DFT results

compound; symmetry; method; result
Ti5Ga6; Cmmm; MACE-MPA-0 (machine-learned potential); "unit cell volume 347.8 Å³; number of atoms in the cell 22; volume per atom 15.81 Å³"
Cu2SnPS4F; Cmc21; r²SCAN+rVV10; "unit cell volume 1297 Å³; number of atoms in the cell 72"
Hf3NbS8; P2/m; PBE+D3(BJ); unit cell volume (Z = 1) 247.3 Å³
Pd2ZrSi (palladium zirconium silicide); Cmcm, #63; r²SCAN; "unit cell volume 256.5 Å³; number of formula units Z 4; volume per atom 16.03 Å³"